DFT results

Au8S in Immm | GGA-PBEsol | conventional cell volume (Z = 2) 337.5 Å³
SrAsH in P2_1/m | PBEsol+D3 | unit cell volume (6 atoms) 126.0 Å³
TaCu2ScO6 in R3 | r²SCAN (remark: doubtful) | unit-cell volume (hexagonal axes) 327.3 Å³ | number of atoms in the cell 30
BeGa2GeAs4 in I-42m | r²SCAN+rVV10 | volume of the unit cell (16 atoms) 336.6 Å³
Ni3Pt2Fe3 in Pmmm | GGA-PBEsol | volume of the conventional unit cell (8 atoms) 96.24 Å³ | volume per atom 12.03 Å³
elpasolite Cs2LiYCl6 in Fm-3m | WC | volume of the conventional unit cell (40 atoms) 1122 Å³
Heusler MgNi2In in Fm-3m | DFT-LDA | unit cell volume 217.5 Å³ | number of formula units Z 4
Hf5BN4 in I4/m | GGA-PBEsol | unit-cell volume (20 atoms) 236.4 Å³